Compound & Symmetry & System & Functional & Remark & Result & lab value \\
\hline
PdPtRhW & P4mm, no. 99 & - & PBEsol & - & mean atomic volume 15 Å³ per atom & - \\
Sr2Cu(PO4)2 & C2/m & - & HSE06 & - & ε_inf 2.65; refractive index 1.63; n_max − n_min 0.077; R (below Eg) 0.057; electronic polarizability 15.7 Å³ per formula unit & - \\
BaGe2Li & Pnma, no. 62 & - & r2SCAN & - & resistivity temperature coefficient α at 300 K 0.36 % per K; ρ(77 K) 5.5 μΩ cm; 300 K resistivity of a 8 nm line along the most conductive of the three axes 50 μΩ cm; electronic mean free path λ at T = 300 K weighted by contribution to the current 12 nm; τ_Drude (300 K) 17 fs; κe (Wiedemann–Franz, 300 K) 21 W m⁻¹ K⁻¹ & - \\
Na3Sc3IrO8 & R-3m & - & r2SCAN & - & total spin magnetic moment with spin-orbit coupling 0.61 μB per formula unit & - \\
amorphous Sb23Te39Se38 & - & - & r2SCAN+rVV10 & a learned potential made the glass & density ρ 5.418 g/cc; elastic modulus (E) 18.015 GPa; ⟨CN⟩ 2.430; bond length averaged over all bonds 2.709 Å; formation energy per atom -0.037 eV atom⁻¹ & - \\
Sr6Sb2AsP & P21/c & - & r2SCAN+rVV10 & - & stiffness coefficient c44 20.0 GPa; stiffness coefficient c55 13.8 GPa; stiffness coefficient c66 21.2 GPa; stiffness coefficient c15 -0.1 GPa; stiffness coefficient c25 -0.6 GPa; stiffness coefficient c35 0.8 GPa & - \\
ClH2HgN & Pmma, no. 51 & - & vdW-DF3-opt2 & - & density ρ 5.55 g/cc; E_hull (compound itself excluded from the hull) 130 meV per atom & ClH2HgN (phase not stated): density = 5.38 g/cm³ (298 K) \\
Ti2SnO6 & P-31m & Sb on Sn's site & r2SCAN with HSE06 band edges & - & E_ZPL (hole capture, initial charge -1) 2.81 eV; reorganization energy for hole capture by the q = -1 defect 0.75 eV; ⟨ħω⟩ (h⁺ capture, initial q = -1) 68 meV; lower-bound estimate of the Huang–Rhys parameter S for hole trapping in charge state -1 11.0; classical barrier ΔEb for non-radiative hole capture in the -1 charge state 1.41 eV; Eem (radiative h⁺ capture, initial charge -1) 2.06 eV & - \\